Computed values

monoclinic Ag1 Cl6 Hg2 Na1 (space group C2/c); r²SCAN+rVV10; energy above the hull (EAH): 40 meV atom⁻¹; cohesive energy of the solid: 2.40 eV/atom; theoretical density: 4.78 g/cc; formation energy with SOC: -1.026 eV/atom
orthorhombic ordered K0.25Na0.75Cl (space group Cmmm); r²SCAN+rVV10; energy above the hull (EAH): 25 meV atom⁻¹; cohesive energy of the solid: 3.35 eV/atom; theoretical density: 2.18 g/cc
cubic H8 Mg1 Na6 (space group Fm-3m); DFT (r2SCAN); energy above the hull (EAH): 5 meV atom⁻¹; cohesive energy of the solid: 2.08 eV/atom; theoretical density: 1.36 g/cc
trigonal Mo2 S4 Se2 W1 (space group P3m1); r²SCAN+rVV10; energy above the hull (EAH): 20 meV atom⁻¹; cohesive energy of the solid: 5.10 eV/atom; theoretical density: 6.27 g/cc; formation energy with SOC: -0.858 eV/atom